First-principles data

* hexagonal YIrP in P-6m2, No. 187: PET-OMat-S (machine-learned potential) elastic constant C44 47.56 GPa, Poisson's ratio (Hill average) 0.369, longitudinal speed of sound in a polycrystal 4.624 km/s, transverse speed of sound in a polycrystal 2.108 km/s, elastic Debye temperature 265.1 K
* Sr2TeH2 in I4/mmm: PET-OMAD-S+D3(BJ) (machine-learned potential) elastic constant C44 29.03 GPa, Poisson's ratio (Hill average) 0.123, longitudinal speed of sound in a polycrystal 4.363 km/s, transverse speed of sound in a polycrystal 2.861 km/s, elastic Debye temperature 340.9 K